DFT results

* covellite copper monosulfide: HSE06+D3 (remark: the same as without the splitting, since it is a metal in HSE06+D3) highest phonon frequency as q → 0 including the nonanalytic term 531 cm^-1
* ZnTe (F-43m): r2SCAN+rVV10 highest phonon frequency as q → 0 including the nonanalytic term 208 cm^-1, LO(Γ) frequency 208 cm^-1 [experiment: zone-centre LO phonon = 206 cm⁻¹ (zincblende, single crystal, 298 K, Raman scattering)]